Simulation summary

Q: What does DFT (PBEsol) give for Lu2ScInN4 (R3m)?
A: The hole conductivity effective mass (directional harmonic mean) is 0.402 m_e.

Measurements on AlN (P63mc) find a shear modulus of 127 GPa (typical polycrystalline ceramic, density 3.23 g/cm3), a Young's modulus of 350 GPa (typical value), a Poisson's ratio of 0.24 (ceramic, 298 K, hot-pressed) and a longitudinal speed of sound of 10400 m/s (single crystal, thickness extensional mode).
Task: estimate the DFT (PBE) result for layered hexagonal AlN.
Answer: Hill shear modulus 124.2 GPa, isotropic Young's modulus in the Voigt–Reuss–Hill (VRH) scheme 308.8 GPa, relative energy vs. the wurtzite polymorph 109.0 meV atom⁻¹, Poisson's ratio (Voigt–Reuss–Hill average) 0.243 and longitudinal sound velocity vl (polycrystalline) 10.33 km/s

Q: What does r2SCAN meta-GGA give for TaNb3Be2B2 (Pmm2)?
A: The volume per atom is 12.2 Å³ per atom.

Experimentally, unstrained ZnS (2H, P63mc) has a band gap of 3.91 eV (2 K, gap at Gamma).
Q: What does DFT (PBEsol) give for wurtzite ZnS (P63mc) (+1% uniaxial strain along [0001], other dimensions held)?
A: The theoretical energy band gap is 2.09 eV.

Q: What does r2SCAN meta-GGA give for orthorhombic LuSBr (Pmmn)?
A: The total magnetic moment per atom is 0.00 Bohr magnetons per atom.

As measured, ZrV2 (Fd-3m) has a density of 6.4 g/cm³.
Q: What does r2SCAN meta-GGA give for C15 ZrV2 (Fd-3m)?
A: The density ρ is 6.28 g/cc, the energy above the convex hull of competing phases is 63 meV atom⁻¹, the cohesive energy (E_coh) is 4.95 eV/atom and the DOS at the Fermi level is 1.42 per eV per atom.

Measurements on PbSe (rocksalt, Fm-3m) find a smallest direct gap of 0.29 eV (300 K).
Q: What does HSE06 hybrid DFT give for tetragonal lead selenide (PbSe) (I4_1/amd)?
A: The theoretical minimum direct band gap is 1.34 eV.

Q: What does r2SCAN meta-GGA give for AlB2-type VB2 (P6/mmm) (-0.75% axial strain in the [11-20] direction)?
A: The density of electronic states g(E) within roughly 0.2 eV on either side of the Fermi level is 0.380 states/eV per atom, the average vF is 5.118 10⁵ m/s, the direction-averaged Drude plasma frequency is 6.183 eV, the ρ0λ averaged over transport directions is 7.189 10⁻¹⁶ Ω m², the energy relative to the unstrained structure is 0.905 meV atom⁻¹ and the uniaxial stress (tension positive) is -5.090 GPa.

Q: What does r2SCAN+rVV10 give for PbBeO2 (C2221)?
A: The total magnetic moment per atom is 0.00 Bohr magnetons per atom.

Task: estimate the r2SCAN+rVV10 result for monoclinic Mg(SO3F)2·2H2O (P2_1/c).
Answer: volume per atom 11.3 Å³ per atom

Q: What does r2SCAN+U give for hexagonal cesium magnesium manganese fluoride (Cs2MgMnF6) (P6_3mc)?
A: The theoretical minimum direct band gap is 5.14 eV.

Q: What does r2SCAN meta-GGA give for rocksalt ScSe (Fm-3m)?
A: The incompressibility is 88 GPa.

Q: What does r2SCAN+rVV10 give for tetragonal barium bromide (BaBr2) (P4/n) (temperature: 300)?
A: The largest eigenvalue of κ_lat (r2SCAN, phonon BTE, T = 300 K) is 0.73 W/m-K, the isotopically pure average lattice thermal conductivity at 300 K (r2SCAN, BTE) is 0.67 W/m-K, the four-phonon contribution to the total scattering rate of heat-carrying phonons at 300 K (BTE, r2SCAN) is 8 % and the κ-weighted median phonon MFP (r2SCAN, BTE, 300 K) is 13.0 nm.

Task: estimate the DFT (PBEsol) result for AgAl3 (I4/mmm) (remark: without LO-TO splitting).
Answer: highest-frequency Γ mode without LO–TO splitting 290 cm⁻¹

Task: estimate the r2SCAN meta-GGA result for trigonal PdPt2In6 intermetallic (P-3m1).
Answer: volume per atom 21.9 Å³ per atom

Q: What does r2SCAN meta-GGA give for trigonal CsZn(CO3)F (P3)?
A: The volume per atom is 16.6 Å³ per atom.

Q: What does PET-OMat-S+D3(BJ) (machine-learned potential) give for a sheet of rhombohedral Sb2Te3 (number of layers: 2)?
A: The cleaving energy is 0.39 J/m2.

Q: What does DFT (PBE) give for La2YAuO4 (P4/mmm)?
A: The volume per atom is 19.2 Å³ per atom.

Q: What does DFT (PBEsol) give for Pt2GeSi (Pmm2) (on the lattice of Ni2GeSi)?
A: The mean distance to the closest neighbouring atom is 2.333 Å and the average of the 10 shortest interatomic distances from the Pt site is 2.536 Å.

Task: estimate the r2SCAN meta-GGA result for rhombohedral cesium indium hydride (CsInH4) (R3m).
Answer: density ρ 3.07 g/cc, energy above the convex hull of competing phases 49 meV atom⁻¹ and cohesive energy (E_coh) 2.20 eV/atom

Task: estimate the r2SCAN meta-GGA result for tetragonal IrPdPt7Pb intermetallic (I4/mmm).
Answer: E_form -0.05 eV/atom

Task: estimate the r2SCAN+rVV10, from the Fermi surface result for hexagonal GeNb3Te3 (P6_3/m).
Answer: average unscreened plasma frequency 1.67 eV

Q: What does r2SCAN meta-GGA give for monoclinic barium niobium vanadium oxide (BaNbVO6) (Pc)?
A: The E_form is -2.95 eV/atom.

Q: What does r2SCAN meta-GGA give for trigonal sodium calcium lanthanum fluoride (NaCaLaF6) (P3)?
A: The E_form is -4.07 eV/atom.